[r2SCAN+rVV10] BaMo6Te8 in R-3: colour parameter L* = 70, CIE 1976 a* coordinate = -1, colour coordinate b* = -3, CIE 1976 a,b chroma = 3
[DFT (r2SCAN)] SrCaSi2 in Pmc2_1: colour parameter L* = 72, CIE 1976 a* coordinate = -3, colour coordinate b* = 9, CIE 1976 a,b chroma = 10
[DFT (r2SCAN)] Hf4AgZn in P4/mmm: colour parameter L* = 77, CIE 1976 a* coordinate = 4, colour coordinate b* = -3, CIE 1976 a,b chroma = 5
[DFT (r2SCAN)] CaSc2Pd9 in R-3m: colour parameter L* = 80, CIE 1976 a* coordinate = 2, colour coordinate b* = 3, CIE 1976 a,b chroma = 4
[DFT (r2SCAN)] NiPtCuSn in F-43m: colour parameter L* = 76, CIE 1976 a* coordinate = -4, colour coordinate b* = 10, CIE 1976 a,b chroma = 11
[r2SCAN+rVV10] Ba2InBi4 in I4/mmm: colour parameter L* = 85, CIE 1976 a* coordinate = 3, colour coordinate b* = 4, CIE 1976 a,b chroma = 5
[DFT (r2SCAN)] Sc3Pd2AuIn3 in P-62m: colour parameter L* = 80, CIE 1976 a* coordinate = 2, colour coordinate b* = 11, CIE 1976 a,b chroma = 12
[DFT (r2SCAN)] SrPdO(PO4) in C2/c: colour parameter L* = 52, CIE 1976 a* coordinate = -14, colour coordinate b* = -4, CIE 1976 a,b chroma = 15
[DFT (r2SCAN)] Mg2Rh2Ge in P4/mbm: colour parameter L* = 76, CIE 1976 a* coordinate = 0.00, colour coordinate b* = 2, CIE 1976 a,b chroma = 2
[DFT (r2SCAN)] LaMg5 in P6/mmm: colour parameter L* = 85, CIE 1976 a* coordinate = 1, colour coordinate b* = 6, CIE 1976 a,b chroma = 6
[DFT (r2SCAN)] Ca3Pd3TlPb2 in Amm2: colour parameter L* = 82, CIE 1976 a* coordinate = 0.00, colour coordinate b* = 8, CIE 1976 a,b chroma = 8
[DFT (r2SCAN)] BaCu2Sb2 in C2/m: colour parameter L* = 73, CIE 1976 a* coordinate = 0.00, colour coordinate b* = 3, CIE 1976 a,b chroma = 3
[DFT (r2SCAN)] W3Mo3Al2 in R32: colour parameter L* = 81, CIE 1976 a* coordinate = -1, colour coordinate b* = 2, CIE 1976 a,b chroma = 2
[DFT (r2SCAN)] Sr2Rh2Ga in Immm: colour parameter L* = 74, CIE 1976 a* coordinate = 0.00, colour coordinate b* = 2, CIE 1976 a,b chroma = 2
[DFT (r2SCAN)] DyNiC2 in Amm2: colour parameter L* = 69, CIE 1976 a* coordinate = 3, colour coordinate b* = 8, CIE 1976 a,b chroma = 9
[DFT (r2SCAN)] Sc3Ag2 in I4/mmm: colour parameter L* = 75, CIE 1976 a* coordinate = -1, colour coordinate b* = 7, CIE 1976 a,b chroma = 7
[DFT (r2SCAN)] YIr3Al2 in P6/mmm: colour parameter L* = 82, CIE 1976 a* coordinate = -4, colour coordinate b* = 2, CIE 1976 a,b chroma = 4
[DFT (r2SCAN)] Ba5MgIn4 in P4/mmm: colour parameter L* = 84, CIE 1976 a* coordinate = -4, colour coordinate b* = 6, CIE 1976 a,b chroma = 7
[DFT (r2SCAN)] BiRhTe in P2_1/c: colour parameter L* = 78, CIE 1976 a* coordinate = 0.00, colour coordinate b* = -1, CIE 1976 a,b chroma = 1
[DFT (r2SCAN)] Rh2ZrGe in Cmcm: colour parameter L* = 75, CIE 1976 a* coordinate = -1, colour coordinate b* = 0.00, CIE 1976 a,b chroma = 1
[DFT (r2SCAN)] Y5Rh2Sb in I4/mcm: colour parameter L* = 74, CIE 1976 a* coordinate = 1, colour coordinate b* = 3, CIE 1976 a,b chroma = 4
[DFT (r2SCAN)] ZrRh3Ga2 in P-3m1: colour parameter L* = 73, CIE 1976 a* coordinate = 3, colour coordinate b* = 3, CIE 1976 a,b chroma = 4
[r2SCAN+rVV10] CoTe2I in P-1: colour parameter L* = 75, CIE 1976 a* coordinate = -1, colour coordinate b* = 4, CIE 1976 a,b chroma = 5
[DFT (r2SCAN)] Rh2GeP in Pmc2_1: colour parameter L* = 76, CIE 1976 a* coordinate = -2, colour coordinate b* = 2, CIE 1976 a,b chroma = 2